Calculated properties

compound & symmetry & system & expt. & theory & result \\
\hline
SnLa$_{3}$LiS$_{7}$ & P6$_{3}$ & - & - & r2SCAN & Sn–S nearest-neighbor distance 2.35 angstrom; Li–S nearest-neighbor distance 2.60 angstrom; La–S nearest-neighbor distance 2.85 angstrom \\
Ni3Rh4 & Immm & - & - & r2SCAN & density of states at the Fermi level 1.13 per eV per atom \\
Cr3C2 & Pnma & - & - & r2SCAN & second-order elastic constant C$_{44}$ 212 GPa; second-order elastic constant C$_{55}$ 172 GPa; second-order elastic constant C$_{66}$ 185 GPa \\
ZnNdPO & R$\bar{3}$m & - & - & r2SCAN & frequency of the most intense IR-active phonon 274 cm⁻¹; band strength A of the most intense IR absorption 948 km/mol; sum of infrared (IR) band intensities 3269 km/mol; wavenumber of the highest-lying longitudinal polar phonon 533 cm⁻¹ \\
C$_{19}$H$_{15}$N$_{3}$O & P$\bar{1}$ & - & - & HSE06 & calculated direct band gap 3.95 eV; calculated band gap including spin-orbit coupling 3.94 eV \\
Ta$_{2}$GaAlO$_{8}$ & Cm & - & - & HSE06+BSE & ground-state direct-exciton binding energy 1.367 eV; optical gap (lowest bright exciton) 4.885 eV; refractive index n at 589 nm with electron-hole interaction 1.993 \\
Mg5MnSe6 & C2/m & at 300 K & - & r2SCAN & lattice thermal conductivity along the a axis 5.0 W m-1 K-1; κ$_{L}$,b 4.8 W m-1 K-1; lattice thermal conductivity along the c axis 5.0 W m-1 K-1 \\
rocksalt tin monoselenide & - & - & SnSe (Pnma): shear modulus 9.7 GPa (ultrasonic pulse echo); SnSe (α, Pnma): Young's modulus 39 GPa, Poisson's ratio 0.22 & r2SCAN & Voigt–Reuss–Hill shear modulus 31.01 GPa; Hill Young's modulus E$_{H}$ 78.36 GPa; C$_{11}$ 136.9 GPa; C$_{12}$ 14.34 GPa; C$_{44}$ 18.93 GPa; Poisson's ratio from the Hill-averaged bulk and shear moduli 0.263 \\